{"compound": "C9H10F6O5", "space_group": "P21", "method": "HSE06", "computed least direct gap [eV]": 6.68, "computed band gap with spin-orbit coupling [eV]": 6.60}
{"compound": "Ga(CO3)F", "space_group": "P21/c", "method": "r2SCAN+rVV10", "computed least direct gap [eV]": 5.17}
{"compound": "CuF8Na2Y", "space_group": "P-1, No. 2", "method": "HSE06", "computed least direct gap [eV]": 3.66, "computed band gap with spin-orbit coupling [eV]": 3.65}
{"compound": "Ca2LiO6Ru", "space_group": "P21/c, No. 14", "method": "HSE06", "computed least direct gap [eV]": 1.09}